Crystal  Symmetry  Method  Result
BaInF6  P2/c  r2SCAN  hole effective mass mh* at 11° to the [10−1] axis 14 m_e; hole effective mass mh* at 9° to the [101] axis 27 m_e
Li3YAc2Se6  C2/m, monoclinic  r2SCAN+rVV10  hole effective mass at 5° from the normal to the ab plane 0.28 m_e; hole eff. mass (b direction) 2.6 m_e; mh* (5° from a) 3.2 m_e
TlInF2  P4mm, tetragonal  r2SCAN+rVV10  hole effective mass in the ab plane 1.2 m_e; hole effective mass along [001] 0.30 m_e
Li4CuNpO6  C2, monoclinic  r2SCAN  hole eff. mass (b direction) 6.2 m_e; mh* (5° from a*) 20 m_e; valence-band hole effective mass at an angle of 5° to c 46 m_e
Cs3La3US8  R-3m, rhombohedral  r2SCAN+rVV10  hole effective mass in the ab plane 2.2 m_e; hole effective mass along [001] 26 m_e
AgCrTiSe4  Ima2, orthorhombic  r2SCAN  hole effective mass along [001] 0.29 m_e; hole eff. mass (b direction) 0.66 m_e; a-axis hole mass mh,a 0.88 m_e
Sr2Sn  Pnma, orthorhombic  r2SCAN  a-axis hole mass mh,a 0.20 m_e; hole eff. mass (b direction) 1.8 m_e; hole effective mass along [001] 2.2 m_e
C7H5Cl3O  P2_1/c, monoclinic  r2SCAN+rVV10  hole eff. mass (b direction) 6.9 m_e; hole effective mass mh* at 5° to the [101] axis 42 m_e
Rb2AgBrF3  Amm2, orthorhombic  r2SCAN  a-axis hole mass mh,a 0.56 m_e; hole effective mass along [001] 38 m_e
BaWO4  P21/m  r2SCAN  hole eff. mass (b direction) 1.4 m_e; hole effective mass at 4° from the normal to the ab plane 2.5 m_e; mh* (4° from a) 10 m_e
C8H7ClO  P212121  r2SCAN+rVV10  hole eff. mass (b direction) 2.4 m_e; a-axis hole mass mh,a 8.9 m_e
Cr3SBr7  P3m1, trigonal  r2SCAN+U+rVV10  hole effective mass in the ab plane 3.0 m_e; hole effective mass along [001] 5.1 m_e
SiBr2F10  P2_1/c, monoclinic  r2SCAN+rVV10  mh* (15° from a*) 10 m_e; valence-band hole effective mass at an angle of 15° to c 17 m_e
CrNbO4  I41md  r2SCAN+U  hole effective mass in the ab plane 6.3 m_e; hole effective mass along [001] 7.9 m_e
Cs(NH3)2Cl  C2/c, monoclinic  r2SCAN+rVV10  valence-band hole effective mass at an angle of 7° to c 6.6 m_e; hole eff. mass (b direction) 11 m_e; mh* (7° from a*) 14 m_e
Li2SrUTe4  P2/m, monoclinic  r2SCAN+rVV10  hole eff. mass (b direction) 0.77 m_e; hole effective mass mh* at 4° to the [10−1] axis 4.3 m_e; hole effective mass mh* at 7° to the [101] axis 12 m_e